{"formula": "Cu3Ag", "sg": "I4/mmm, tetragonal", "xc": "mBEEF", "density of states within about 0.2 eV of the Fermi energy [states/eV per atom]": 0.282, "avg. Fermi velocity vF [10⁵ m/s]": 11.23}
{"formula": "Ti6NiAs2", "sg": "P-62m, hexagonal", "xc": "DFT-PBEsol", "density of states within about 0.2 eV of the Fermi energy [states/eV per atom]": 0.794, "GH [GPa]": 86.65, "isotropic Young's modulus in the Voigt–Reuss–Hill (VRH) scheme [GPa]": 218.5, "elastic stiffness coefficient c11 [GPa]": 271.6, "elastic stiffness coefficient c12 [GPa]": 102.2, "elastic stiffness coefficient c13 [GPa]": 103.1}
{"formula": "Ag3Pd2Sn", "sg": "C2, monoclinic", "case": "at 10 GPa", "xc": "r2SCAN+SOC", "density of states within about 0.2 eV of the Fermi energy [states/eV per atom]": 0.307}
{"formula": "YCo3B2", "sg": "P6/mmm", "case": "at 5 GPa", "xc": "hybrid DFT (HSE06)", "density of states within about 0.2 eV of the Fermi energy [states/eV per atom]": 0.298}
{"formula": "Hf5Se3S", "sg": "Cm, monoclinic", "xc": "DFT (r2SCAN)", "density of states within about 0.2 eV of the Fermi energy [states/eV per atom]": 0.430}
{"formula": "CrTi2HfN4", "sg": "Cmmm, orthorhombic", "case": "+0.5% uniaxial deformation along [010]", "xc": "DFT-PBEsol", "density of states within about 0.2 eV of the Fermi energy [states/eV per atom]": 0.403, "spin polarization around the Fermi energy [%]": -15.94, "maximum local spin moment [μB]": 1.469, "strain energy [meV/atom]": 0.401, "uniaxial tensile stress (negative in compression) [GPa]": 2.761}
{"formula": "V5Cr", "sg": "P4/mmm, tetragonal", "xc": "DFT (r2SCAN)", "density of states within about 0.2 eV of the Fermi energy [states/eV per atom]": 1.437}
{"formula": "Zr2Ir2InAl", "sg": "P-6m2, hexagonal", "xc": "HSE03", "density of states within about 0.2 eV of the Fermi energy [states/eV per atom]": 0.447}
{"formula": "RuSn2", "sg": "I4/mcm", "xc": "vdW-DF-cx", "density of states within about 0.2 eV of the Fermi energy [states/eV per atom]": 0.681}
{"formula": "AlB2", "sg": "P6/mmm, hexagonal", "xc": "r2SCAN+D3(BJ)-ATM", "density of states within about 0.2 eV of the Fermi energy [states/eV per atom]": 0.115}
{"formula": "ScAgCuSn", "sg": "F-43m, cubic", "xc": "vdW-DF-cx", "density of states within about 0.2 eV of the Fermi energy [states/eV per atom]": 0.329, "avg. Fermi velocity vF [10⁵ m/s]": 7.422}
{"formula": "USn", "sg": "R-3m, rhombohedral", "case": "+0.8% uniaxial deformation along [0001]", "xc": "PBEsol+SOC", "density of states within about 0.2 eV of the Fermi energy [states/eV per atom]": 2.366, "maximum local spin moment [μB]": 1.633, "highest atom-resolved orbital moment mL in absolute value [μB]": 0.796}
{"formula": "Sc4Ir3Pd", "sg": "Cmmm, orthorhombic", "xc": "DFT (r2SCAN)", "density of states within about 0.2 eV of the Fermi energy [states/eV per atom]": 0.331}
{"formula": "Sc3GaP4", "sg": "Pm, monoclinic", "xc": "DFT (r2SCAN)", "density of states within about 0.2 eV of the Fermi energy [states/eV per atom]": 0.058}
{"formula": "LaPtSn", "sg": "P-6m2, hexagonal", "case": "under biaxial strain of -2.4% in the (11-20) plane", "xc": "HSEsol", "density of states within about 0.2 eV of the Fermi energy [states/eV per atom]": 0.296, "avg. Fermi velocity vF [10⁵ m/s]": 6.408, "average in-plane stress (tensile positive) [GPa]": -2.801}
{"formula": "RuNi", "sg": "P4/nmm, tetragonal", "xc": "PBEsol+SOC", "density of states within about 0.2 eV of the Fermi energy [states/eV per atom]": 1.308, "avg. Fermi velocity vF [10⁵ m/s]": 3.416}